DFT results

We ran DFT (r2SCAN) on Ba<sub>2</sub>Mg (space group I4/mmm) and found that its shear modulus is 8.2 GPa, its Young's modulus E is 20.1 GPa, its Poisson's ratio is 0.22, its density ρ is 3.27 g/cm3, its bulk modulus B is 12.0 GPa and its Ranganathan–Ostoja-Starzewski anisotropy index is 0.50.
When schafarzikite-type CoSb<sub>2</sub>O<sub>4</sub> is calculated with r2SCAN+U, the shear modulus is 19 GPa and the Young's modulus E is 52 GPa.
When LiPdBe<sub>2</sub> (space group Fm-3m) is calculated with DFT (r2SCAN), the shear modulus is 49 GPa and the Young's modulus E is 129 GPa.
When SrLu<sub>2</sub>S<sub>4</sub> (space group Pnma) is calculated with DFT (r2SCAN), the shear modulus is 39 GPa and the Young's modulus E is 99 GPa.
We ran DFT (r2SCAN) on Y<sub>2</sub>Si<sub>4</sub>CN<sub>6</sub> (space group P2<sub>1</sub>/c) and found that its shear modulus is 109 GPa, its Young's modulus E is 273 GPa, its Poisson's ratio is 0.25, its density ρ is 4.23 g/cm3, its bulk modulus B is 175 GPa and its Ranganathan–Ostoja-Starzewski anisotropy index is 0.22. In the lab, it shows a density of 4.23 g/cm³ (X-ray density).
We ran DFT (r2SCAN) on Ba<sub>2</sub>ZrO<sub>4</sub> (space group Pbam) and found that its shear modulus is 44.2 GPa, its Young's modulus E is 116 GPa, its Poisson's ratio is 0.32, its density ρ is 6.00 g/cm3, its bulk modulus B is 105 GPa and its Ranganathan–Ostoja-Starzewski anisotropy index is 0.91.
We ran DFT (r2SCAN) on La<sub>2</sub>NiN<sub>2</sub> (space group I4/mmm) and found that its shear modulus is 54 GPa and its Young's modulus E is 141 GPa.
We ran DFT (r2SCAN) on cubic antiperovskite Li<sub>3</sub>OCl and found that its shear modulus is 44 GPa and its Young's modulus E is 104 GPa.
We ran DFT (r2SCAN) on Sc<sub>6</sub>PdP<sub>2</sub>S<sub>3</sub> (space group C2/m) and found that its shear modulus is 56.2 GPa, its Young's modulus E is 142 GPa, its Poisson's ratio is 0.26, its density ρ is 4.01 g/cm3, its bulk modulus B is 99.6 GPa and its Ranganathan–Ostoja-Starzewski anisotropy index is 0.59.
When V<sub>8</sub>Ga (space group I4/mmm) is calculated with DFT (r2SCAN), the shear modulus is 49.9 GPa, the Young's modulus E is 135 GPa, the Poisson's ratio is 0.35, the density ρ is 6.50 g/cm3 and the Ranganathan–Ostoja-Starzewski anisotropy index is 0.22.
When SrBi<sub>3</sub> (space group Pm-3m) is calculated with r2SCAN+rVV10, the shear modulus is 14.4 GPa, the Young's modulus E is 39.2 GPa, the Poisson's ratio is 0.37, the density ρ is 9.38 g/cm3, the bulk modulus B is 48.5 GPa and the Ranganathan–Ostoja-Starzewski anisotropy index is 1.1.
When Mg2RuSi2 (space group C2/m) is calculated with DFT (r2SCAN), the shear modulus is 47 GPa and the Young's modulus E is 123 GPa.
When Hf6CuAl2 (space group P-62m) is calculated with DFT (r2SCAN), the shear modulus is 73.1 GPa, the Young's modulus E is 184 GPa, the Poisson's ratio is 0.26, the density ρ is 11.1 g/cm3, the bulk modulus B is 125 GPa and the Ranganathan–Ostoja-Starzewski anisotropy index is 0.07.
When Th<sub>2</sub>FeC<sub>2</sub> (space group I4/mmm) is calculated with DFT (r2SCAN), the shear modulus is 72 GPa and the Young's modulus E is 183 GPa.
We ran DFT (r2SCAN) on Sc<sub>6</sub>MnZn<sub>5</sub> (space group Immm) and found that its shear modulus is 44.0 GPa, its Young's modulus E is 111 GPa, its Poisson's ratio is 0.26, its density ρ is 4.82 g/cm3, its bulk modulus B is 77.3 GPa and its Ranganathan–Ostoja-Starzewski anisotropy index is 1.6.
When TiTaW<sub>2</sub> (space group F-43m) is calculated with DFT (r2SCAN), the shear modulus is 78.7 GPa, the Young's modulus E is 212 GPa, the Poisson's ratio is 0.35, the density ρ is 15.1 g/cm3, the bulk modulus B is 231 GPa and the Ranganathan–Ostoja-Starzewski anisotropy index is 0.00.